glassy Sb<sub>0.34</sub>Te<sub>0.34</sub>Ge<sub>0.32</sub> by r2SCAN+rVV10 (remark: a learned potential made the glass; this method failed its lab check; its conductivities tend to be low) => Allen–Feldman thermal conductivity κ<sub>AF</sub> at T = 100 K 0.148 W/(m K), Allen–Feldman thermal conductivity κ<sub>AF</sub> at T = 150 K 0.154 W/(m K), Allen–Feldman thermal conductivity κ<sub>AF</sub> at T = 200 K 0.156 W/(m K), Allen–Feldman thermal conductivity κ<sub>AF</sub> at T = 250 K 0.157 W/(m K), Allen–Feldman thermal conductivity κ<sub>AF</sub> at T = 400 K 0.159 W/(m K), Allen–Feldman thermal conductivity κ<sub>AF</sub> at T = 500 K 0.159 W/(m K)
glassy C<sub>3</sub>H<sub>2</sub> (1.737 g/cc) by r2SCAN+rVV10 (remark: a learned potential made the glass; this method failed its lab check; its conductivities tend to be low) => Allen–Feldman thermal conductivity κ<sub>AF</sub> at T = 100 K 0.351 W/(m K), Allen–Feldman thermal conductivity κ<sub>AF</sub> at T = 150 K 0.544 W/(m K), Allen–Feldman thermal conductivity κ<sub>AF</sub> at T = 200 K 0.708 W/(m K), Allen–Feldman thermal conductivity κ<sub>AF</sub> at T = 250 K 0.843 W/(m K), Allen–Feldman thermal conductivity κ<sub>AF</sub> at T = 400 K 1.12 W/(m K), Allen–Feldman thermal conductivity κ<sub>AF</sub> at T = 500 K 1.23 W/(m K)
glassy Al<sub>0.38</sub>Hf<sub>0.32</sub>Sc<sub>0.16</sub>Ta<sub>0.14</sub>O<sub>1.8</sub> by r2SCAN+rVV10 (remark: a learned potential made the glass; this method failed its lab check; its conductivities tend to be low) => Allen–Feldman thermal conductivity κ<sub>AF</sub> at T = 600 K 1.10 W/(m K)
glassy Zn<sub>0.66</sub>Si<sub>0.22</sub>Ga<sub>0.12</sub>O<sub>1.28</sub> by r2SCAN+rVV10 (remark: a learned potential made the glass; this method failed its lab check; its conductivities tend to be low) => Allen–Feldman thermal conductivity κ<sub>AF</sub> at T = 600 K 0.763 W/(m K)